* CeRu2P2 (I4/mmm): DFT-r2SCAN (remark: the magnetic order is undecided) magnetic moment 0.7 μB per formula unit
* BaMgO2 (P3121): DFT-r2SCAN magnetic moment 0.00 μB per formula unit
* MgMnZn6 (Amm2): AM05 (remark: another spin order may be lower) magnetic moment 2.63 μB per formula unit
* Zn3InN3 (P2/m): DFT-r2SCAN magnetic moment 0.00 μB per formula unit
* Mg4P2Te (I-4m2): DFT-HSE06 magnetic moment 0.00 μB per formula unit
* GdVO4 (I4_1/amd): PBE+D3 (remark: in its own antiferromagnetic order) magnetic moment 0.00 μB per formula unit
* KTiF3 (R-3c): r²SCAN+U (remark: the magnetic order is undecided) magnetic moment 0.00 μB per formula unit
* MnIrCoSn (F-43m): DFT-r2SCAN magnetic moment 5.07 μB per formula unit
* Cs3CdGaO4 (P212121): DFT-HSE06 magnetic moment 0.00 μB per formula unit
* Li2CdTi6C3 (Cm): vdW-DF-C09 (remark: another spin order may be lower) magnetic moment 0.67 μB per formula unit
* TlIn2F7 (Cmmm): DFT-HSE06 magnetic moment 0.00 μB per formula unit
* BaFeF4 (Cmc2_1): DFT-PBEsol (remark: other calculations of this phase find no net moment) magnetic moment 4.00 μB per formula unit
* Cs6Mn2O7 (P2_1/c): PBE+U magnetic moment 0.00 μB per formula unit
* KMnO2 (Pnma): r²SCAN+U+rVV10 magnetic moment 0.00 μB per formula unit
* Li6Zn5O8 (Pmm2): DFT-r2SCAN magnetic moment 0.00 μB per formula unit
* BeCoSiO4 (I-4): r²SCAN+U magnetic moment 0.00 μB per formula unit
* RhNi2Pt2 (C2/m): DFT-PBEsol (remark: another spin order may be lower) magnetic moment 2.00 μB per formula unit
* BiSbCl6 (Pmn2_1): DFT-r2SCAN magnetic moment 0.00 μB per formula unit
* Ca4TiN4 (P-1): DFT-HSE06 magnetic moment 0.00 μB per formula unit
* AgInTeS (Cc): DFT-HSE06 magnetic moment 0.00 μB per formula unit
* LaAs2FeO6 (R3m): DFT-PBEsol (remark: another spin order may be lower) magnetic moment 5.0 μB per formula unit
* RbPu2Cl5 (I4/mcm): r²SCAN+rVV10 magnetic moment 12.0 μB per formula unit
* BiTa3S6 (P6_3/mcm): DFT-r2SCAN magnetic moment 0.00 μB per formula unit
* La2O3 (I-43d): DFT-r2SCAN magnetic moment 0.00 μB per formula unit